crystal; symmetry; functional; result; measured
Ga2HfSe4; R3m; r2SCAN+rVV10; "ρ 6.07 g/cm3; energy above the convex hull of competing phases 0 meV atom⁻¹; cohesion energy 4.41 eV/atom"; -
ordered K0.2Li0.8Br; Cmc21; r2SCAN+rVV10; "ρ 2.80 g/cm3; energy above the convex hull of competing phases 41 meV atom⁻¹; cohesion energy 3.23 eV/atom"; -
CaV2O4; Fddd; r2SCAN+U; "ρ 4.07 g/cm3; energy above the convex hull of competing phases 62 meV atom⁻¹"; -
V2BeC2; P-3m1; DFT-r2SCAN; "ρ 5.05 g/cm3; cohesion energy 6.14 eV/atom; DOS(E_F) 0.42 per eV per atom"; -
LaAcF6; Pm-3; DFT-r2SCAN; "ρ 7.65 g/cm3; energy above the convex hull of competing phases 109 meV atom⁻¹; cohesion energy 6.02 eV/atom"; -
TlCl3; C2/m; DFT-r2SCAN; "ρ 4.34 g/cm3; energy above the convex hull of competing phases -91 meV atom⁻¹; cohesion energy 2.37 eV/atom"; density 4.7 g/cm³ (monoclinic), cohesive energy 2.23 eV per atom (heats of formation)
K3TlF6; Pn-3; DFT-r2SCAN; "ρ 3.84 g/cm3; energy above the convex hull of competing phases 23 meV atom⁻¹; cohesion energy 3.63 eV/atom"; -
CaMnNi2P2; P-3m1; DFT-PBEsol; "ρ 5.36 g/cm3; DOS(E_F) 0.58 per eV per atom"; -